Calculated properties

* MgZn7Se8 (F-43m), Se vacancy, site 16e at 0.63 0.63 0.63: r²SCAN with HSE06 band edges (remark: further charges may be stable) zero phonon line (electron capture at charge +1) 1.37 eV, relaxation energy (electron capture at charge +1) 1.19 eV, mean phonon energy (electron capture at charge +1) 9 meV, lower bound on the Huang Rhys factor (electron capture at charge +1) 126.5, classical barrier to nonradiative capture (electron capture at charge +1) 0.01 eV
* ScBiO3 (R3c), bismuth-on-scandium antisite: r²SCAN with HSE06 band edges (remark: further charges may be stable) zero phonon line (electron capture at charge +2) 2.53 eV, relaxation energy (electron capture at charge +2) 1.24 eV, mean phonon energy (electron capture at charge +2) 73 meV, lower bound on the Huang Rhys factor (electron capture at charge +2) 16.9, classical barrier to nonradiative capture (electron capture at charge +2) 0.34 eV, emission peak if radiative (electron capture at charge +2) 1.29 eV
* Si, substitutional silver impurity: r²SCAN with HSE06 band edges zero phonon line (electron capture at charge +1) 0.68 eV, relaxation energy (electron capture at charge +1) 0.12 eV, mean phonon energy (electron capture at charge +1) 36 meV, lower bound on the Huang Rhys factor (electron capture at charge +1) 3.4, classical barrier to nonradiative capture (electron capture at charge +1) 0.65 eV, emission peak if radiative (electron capture at charge +1) 0.56 eV
* CaOHCl (P63mc), chlorine vacancy: r²SCAN with HSE06 band edges (remark: further charges may be stable) zero phonon line (hole capture at charge 0) 5.16 eV, relaxation energy (hole capture at charge 0) 1.18 eV, mean phonon energy (hole capture at charge 0) 52 meV, lower bound on the Huang Rhys factor (hole capture at charge 0) 22.8, classical barrier to nonradiative capture (hole capture at charge 0) 3.37 eV, emission peak if radiative (hole capture at charge 0) 3.99 eV
* Pb3ZrTi2O9 (Cm), Ti vacancy, site 2a at 0.65 0 0.17: r²SCAN with HSE06 band edges (remark: further charges may be stable) zero phonon line (electron capture at charge 0) 2.53 eV, relaxation energy (electron capture at charge 0) 1.20 eV, emission peak if radiative (electron capture at charge 0) 1.33 eV, emission width at 300 K (electron capture at charge 0) 0.85 eV
* beta-TaLi3O4, tantalum-on-lithium antisite, site 8f at 0.04 0.1 0.13: r²SCAN with HSE06 band edges (remark: further charges may be stable) zero phonon line (hole capture at charge +2) 3.86 eV
* olivine-type Ca2SiS4, lithium at the calcium position, site 4a at 0 0 0: r²SCAN with HSE06 band edges zero phonon line (electron capture at charge 0) 3.15 eV, relaxation energy (electron capture at charge 0) 0.81 eV, mean phonon energy (electron capture at charge 0) 37 meV, lower bound on the Huang Rhys factor (electron capture at charge 0) 22.0, classical barrier to nonradiative capture (electron capture at charge 0) 1.70 eV, emission peak if radiative (electron capture at charge 0) 2.34 eV
* beta-Li3BN2, lithium vacancy, site 4e at 0.25 0.51 0.12: r²SCAN with HSE06 band edges (remark: further charges may be stable) zero phonon line (electron capture at charge 0) 3.80 eV, relaxation energy (electron capture at charge 0) 0.69 eV, mean phonon energy (electron capture at charge 0) 89 meV, lower bound on the Huang Rhys factor (electron capture at charge 0) 7.8, classical barrier to nonradiative capture (electron capture at charge 0) 3.52 eV, emission peak if radiative (electron capture at charge 0) 3.11 eV